Computed values

Mo3W (Fm-3m, no. 225)
functional: DFT (r2SCAN)
DOS(EF): 0.53 per eV per atom

MgVPd6 (P4/mmm)
functional: DFT (r2SCAN)
DOS(EF): 0.65 per eV per atom

La3Zn (P4/mmm, no. 123)
functional: DFT (r2SCAN)
DOS(EF): 0.78 per eV per atom

AuSn (Cmcm, no. 63)
functional: DFT (r2SCAN)
DOS(EF): 0.43 per eV per atom

Yb2Se3 (Fddd)
functional: r2SCAN+rVV10
DOS(EF): 0.72 per eV per atom

EuRu2Si2 (I4/mmm, no. 139)
functional: DFT (r2SCAN)
DOS(EF): 0.66 per eV per atom

Mg3Pd2Ga2 (R-3m)
functional: DFT (r2SCAN)
DOS(EF): 0.24 per eV per atom

HfTi3C2 (P-3m1)
functional: DFT (r2SCAN)
DOS(EF): 0.65 per eV per atom

Y2MnPdC (P4/mmm)
functional: DFT (r2SCAN)
DOS(EF): 0.50 per eV per atom

Au2GeSc (Cmcm, no. 63)
functional: DFT (r2SCAN)
DOS(EF): 0.36 per eV per atom

Ce5FN4 (C2/m, no. 12)
functional: DFT (r2SCAN)
DOS(EF): 0.54 per eV per atom

Gd4Sb3 (I-43d)
functional: r2SCAN+rVV10
DOS(EF): 0.15 per eV per atom

Cu4Sc2Zn3 (C2/m, no. 12)
functional: DFT (r2SCAN)
DOS(EF): 0.48 per eV per atom

AuGe2Pd7 (I4/mmm, no. 139)
functional: DFT (r2SCAN)
DOS(EF): 0.35 per eV per atom

La2Pt2Sn (P4/mbm)
functional: DFT (r2SCAN)
DOS(EF): 0.45 per eV per atom

CaNiSn (Pnma, no. 62)
functional: DFT (r2SCAN)
DOS(EF): 0.54 per eV per atom

Ge4Pd4Pt5 (I4/m, no. 87)
functional: DFT (r2SCAN)
DOS(EF): 0.37 per eV per atom

PdS12Ti6 (C2/m, no. 12)
functional: DFT (r2SCAN)
DOS(EF): 0.22 per eV per atom

Al2Ca2Ni15 (R-3m, no. 166)
functional: DFT (r2SCAN)
DOS(EF): 0.84 per eV per atom

C2OSc4 (R-3m, no. 166)
functional: DFT (r2SCAN)
DOS(EF): 0.32 per eV per atom

Ag2F8NiRh (P2/m, no. 10)
functional: r2SCAN+U
DOS(EF): 0.19 per eV per atom

As4Ba3Cd2 (C2/m, no. 12)
functional: r2SCAN+rVV10
DOS(EF): 0.084 per eV per atom

LaMg3Rh8 (R3m, no. 160)
functional: DFT (r2SCAN)
DOS(EF): 0.83 per eV per atom

BaGa3Sn (I4mm)
functional: DFT (r2SCAN)
DOS(EF): 0.23 per eV per atom